{"compound": "B6CaO18Sr6Zr", "space_group": "No. 148", "method": "r2SCAN meta-GGA", "field gradient Vzz (Sr) [×10²¹ V/m²]": -6.14, "field gradient's asymmetry (Sr)": 0.86, "quadrupole coupling size (Sr) [MHz]": 45.3, "highest NQR line (Sr) [MHz]": 7.07, "field gradient Vzz (Ca) [×10²¹ V/m²]": -1.04, "field gradient's asymmetry (Ca)": 0.00}
{"compound": "AlAu2Ca8", "space_group": "No. 12", "method": "r2SCAN meta-GGA", "field gradient Vzz (Al) [×10²¹ V/m²]": 0.49, "field gradient's asymmetry (Al)": 0.17, "quadrupole coupling size (Al) [MHz]": 1.75, "highest NQR line (Al) [MHz]": 0.522}
{"compound": "CaFeSn3", "space_group": "No. 107", "method": "r2SCAN meta-GGA", "field gradient Vzz (Ca) [×10²¹ V/m²]": 0.22, "field gradient's asymmetry (Ca)": 0.00, "quadrupole coupling size (Ca) [MHz]": 0.221, "highest NQR line (Ca) [MHz]": 0.047, "field gradient Vzz (Fe) [×10²¹ V/m²]": 1.73, "field gradient's asymmetry (Fe)": 0.00}
{"compound": "Cl8CrInSn2", "space_group": "No. 2", "method": "r²SCAN+U+rVV10", "field gradient Vzz (In) [×10²¹ V/m²]": -5.64, "field gradient's asymmetry (In)": 0.11, "quadrupole coupling size (In) [MHz]": 105, "highest NQR line (In) [MHz]": 17.5, "field gradient Vzz (Cr) [×10²¹ V/m²]": 2.61, "field gradient's asymmetry (Cr)": 0.16}
{"compound": "B2NbRh5Sc2", "space_group": "No. 127", "method": "r2SCAN meta-GGA", "field gradient Vzz (Sc) [×10²¹ V/m²]": -0.81, "field gradient's asymmetry (Sc)": 0.60, "quadrupole coupling size (Sc) [MHz]": 4.29, "highest NQR line (Sc) [MHz]": 0.884, "field gradient Vzz (Nb) [×10²¹ V/m²]": -0.07, "field gradient's asymmetry (Nb)": 0.00}
{"compound": "Pd5AlSe", "space_group": "P4/mmm", "method": "r2SCAN meta-GGA", "field gradient Vzz (Al) [×10²¹ V/m²]": -0.44, "field gradient's asymmetry (Al)": 0.00, "quadrupole coupling size (Al) [MHz]": 1.58, "highest NQR line (Al) [MHz]": 0.473, "field gradient Vzz (Se) [×10²¹ V/m²]": 4.54, "field gradient's asymmetry (Se)": 0.00}
{"compound": "MgNiPt2", "space_group": "I4/mmm", "method": "r2SCAN meta-GGA", "field gradient Vzz (Mg) [×10²¹ V/m²]": -0.77, "field gradient's asymmetry (Mg)": 0.00, "quadrupole coupling size (Mg) [MHz]": 3.72, "highest NQR line (Mg) [MHz]": 1.12, "field gradient Vzz (Ni) [×10²¹ V/m²]": 8.00, "field gradient's asymmetry (Ni)": 0.00}
{"compound": "BiI6KNa2", "space_group": "No. 5", "method": "r²SCAN+rVV10", "field gradient Vzz (K) [×10²¹ V/m²]": 0.68, "field gradient's asymmetry (K)": 0.06, "quadrupole coupling size (K) [MHz]": 0.986, "highest NQR line (K) [MHz]": 0.493, "field gradient Vzz (Bi) [×10²¹ V/m²]": -6.11, "field gradient's asymmetry (Bi)": 0.08}